| Crystal | Space group | Theory | Result |
|---|---|---|---|
| CuRb$_2$Cl$_2$Br$_2$ | Cmce, No. 64 | PET-OMat-S (machine-learned potential) | volume of the conventional unit cell (28 atoms) 899.4 Å³; volume per atom 32.12 Å³ |
| GaInP$_2$ | P3m1, No. 156 | vdW-DF2 | volume of the conventional unit cell 101.7 Å³; number of formula units Z 1; volume per atom 25.43 Å³ |
| gamma-Si3N4 | Fd-3m | DFT-HSE06 | volume of the conventional unit cell 458.5 Å³; number of atoms in the cell 56; volume per atom 8.188 Å³ |
| GaInN2 | R-3m | DFT-PBE | volume of the conventional unit cell (hexagonal axes, 12 atoms) 136.7 Å³ |